Computed values

We ran r2SCAN on cubic Ge6O8Si (F-43m) and found that its mass density is 4.08 g/cc, its energy relative to competing phases is 169 meV per atom and its E_coh per atom is 4.90 eV per atom.
When BiGaAl2S6 (C2/c) is calculated with r2SCAN+rVV10 shifted to the HSE06 gap, the principal refractive index at 589 nm (axis close to the bc-plane normal) is 2.48, the index of refraction for b-polarized light (589 nm) is 2.58 and the refractive index at 589 nm at 8° to the c axis is 2.67.
We ran r2SCAN+rVV10 on monoclinic Cu2I6Np (C2/m) and found that its magnetic moment is 0.3 μ_B/atom.
We ran r2SCAN+rVV10 on TiAl(001) covered by Cu(100), fit 2 and found that its separation work is 3.93 J m⁻², its shortest interatomic distance across the interface is 2.52 Å and its work function difference (Cu minus TiAl) is -0.117 eV.
We ran r2SCAN+rVV10 on orthorhombic CsErTe3Zn (Cmcm) (temp. 300 K) and found that its median mean free path of heat-carrying phonons is 17 nm, its v_median of heat-carrying phonons is 1.4 km s⁻¹ and its median lifetime of the phonons responsible for heat conduction is 12 ps.
We ran r2SCAN with HSE06's shift on a-Sb26Ge5Te69 (remark: a learned potential made the glass) and found that its refractive index n at λ = 1550 nm is 4.916.
We ran r2SCAN on tetragonal BaFNaS (P4/nmm) (remark: without LO-TO splitting) and found that its highest Γ-point phonon frequency is 322 1/cm.
We ran r2SCAN+U on trigonal F6InMnMo (P-31c) and found that its basal-plane hole effective mass is 3.0 mₑ and its hole mass parallel to the c-axis is 4.0 mₑ.
We ran r2SCAN on tetragonal Mo4VW5 (P4/mmm) and found that its Fermi-level density of states g(E_F) in the presence of SOC is 0.44 per eV per atom.
We ran r2SCAN on tetragonal PdRuTi2 (P4/mmm) and found that its Ti 3d partial density of states at the Fermi level per eV per Ti atom is 1.24, its Ru 4d partial density of states at the Fermi level per eV per Ru atom is 0.33 and its Pd 4d partial density of states at the Fermi level per eV per Pd atom is 0.50.
We ran PBEsol+DMFT at 600 K with J = 0.6 eV and a fixed double counting on L12 CoNi3 (Pm-3m) (j: 0.6, double counting: fixed, bands: pbesol, kelvin: 600) and found that its percentage of magnetic-ion-derived states at the poorer edge of the DMFT gap E_g, reported as 0 if E_g is zero or set by a wide band is 0.00 %.
When tetragonal BTe4Y5 (I4) is calculated with r2SCAN+rVV10, the Y 4d partial density of states at the Fermi level per eV per Y atom is 0.68, the B 2p partial density of states at the Fermi level per eV per B atom is 0.11, the Te 5s partial density of states at the Fermi level per eV per Te atom is 0.005 and the Te 5p partial density of states at the Fermi level per eV per Te atom is 0.058.
We ran r2SCAN with spin–orbit coupling on electrons in BaSnGeO5 (C2/c) and found that its (S²σ/τ)_max at room temperature is 2.4 ×10¹⁰ W/(m K² s), its (S²σ/τ)_max at T = 600 K is 6.8 ×10¹⁰ W/(m K² s) and its (S²σ/τ)_max at T = 900 K is 12 ×10¹⁰ W/(m K² s).
We ran r2SCAN on hexagonal CdNa2Sn (P63/mmc) and found that its EFG V_zz (Sn) is -3.67 ×10²¹ V/m² and its electric field gradient asymmetry η at the tin nucleus is 0.00.
We ran r2SCAN+rVV10 on the Ir(111)/MnP-type NiSi(111) interface and found that its film–substrate separation is 1.71 Å.
When n-type carriers in orthorhombic HORb (Cmc21) is calculated with r2SCAN with spin–orbit coupling, the absolute Seebeck coefficient S(T = 900 K) at doping level N = 1e+18 cm⁻³ is -523 uV/K, the absolute Seebeck coefficient S(T = 900 K) at doping level N = 1e+19 cm⁻³ is -326 uV/K and the absolute Seebeck coefficient S(T = 900 K) at doping level N = 1e+20 cm⁻³ is -146 uV/K.